Calculated properties

[DFT (r2SCAN)] Sc2CS in P6_3/mmc: R(450 nm) = 37 %, R(550 nm) = 39 %, R(633 nm) = 39 %, R(650 nm) = 39 %